Calculated properties

[r²SCAN] FeNiPd6 in P4/mmm: unit-cell volume = 114.2 Å³, number of atoms in the cell = 8, volume per atom = 14.27 Å³
[PET-OMat-S (machine-learned potential)] Al3 Cu2 in P3̄m1: cell volume = 74.38 Å³, number of atoms in the cell = 5, volume per atom = 14.88 Å³